Co4 Ga5 V1 in P4/mmm, no. 123 | DFT (r2SCAN) | V 3d PDOS at E_F (states/eV/V atom): 0.56 | Co 3d PDOS at E_F (states/eV/Co atom): 0.32 | Ga 4s PDOS at E_F (states/eV/Ga atom): 0.006 | Ga 4p PDOS at E_F (states/eV/Ga atom): 0.067
Ca1 Mo2 O4 in Fd-3m, no. 227 | r2SCAN+U | mean atomic volume: 13.7 Å3/atom
Ag6 P5 Sr2 in I4/mmm, no. 139 | DFT (r2SCAN) | ⟨q_Bader⟩(Sr): 1.45 e | ⟨q_Bader⟩(Ag): 0.11 e | ⟨q_Bader⟩(P): -0.71 e
K3 Rb1 Sn2 Zn2 in Pm, no. 6 | DFT (r2SCAN) | energy above the hull (EAH): 2 meV/atom | cohesive energy per atom: 1.84 eV atom⁻¹ | density: 3.25 g cm⁻³ | formation energy per atom including spin-orbit coupling: -0.245 eV atom⁻¹
HgGa4As4Se in R3m | r2SCAN and r2SCAN+rVV10 | ε_∞: 11.8 | ε_0 − ε_∞: 3.71 | refr. index: 3.43 | refractive index anisotropy (Δn): 0.062 | electronic zero-frequency reflectivity R(0): 0.301 | high-frequency polarizability α_∞: 44.0 Å³ per formula unit
a-SiO2/largely crystalline HfO2 stack with a dipole layer of 50% La/50% Nb oxide | r2SCAN with HSE06's opening (remark: a learned potential made the glass) | computed slab bandgap: 4.476 eV
Ba3CaNp2O9 in C2 | r2SCAN+U | size of the spin moment per neptunium atom with spin-orbit interaction included: 1.63 Bohr magnetons
Cl6 Pu1 Ra1 in R-3, no. 148 | r2SCAN+rVV10 | site-resolved magnetic moment (Pu): 3.85 Bohr magnetons
C16H12Cl4N2O2 in C2/c, no. 15 | r2SCAN+rVV10 shifted to the HSE06 gap | computed E_onset − E_g: 0.03 eV | photon energy at which the direct absorption coefficient reaches 10 μm⁻¹: 2.81 eV | absorption coefficient at 589 nm from direct transitions: 0.00 per μm | ideal PCE at 0.5 μm absorber thickness (direct transitions only): 11.8 %
V2(PO4)3 in P-1 | r2SCAN+U | elastic constant C11: 144 GPa | elastic constant C12: 10.4 GPa | elastic constant C13: 46.9 GPa | elastic constant C22: 133 GPa | elastic constant C23: 43.7 GPa | elastic constant C33: 86.5 GPa
In2 La6 Ru1 in P-62m, no. 189 | DFT (r2SCAN) | resistivity × MFP, worst axis: 36.8 ×10⁻¹⁶ Ω m² | spin polarization of the current: 22 %
F4 H2 Sr1 in Fddd, no. 70 | EV93 | computed energy gap: 8.02 eV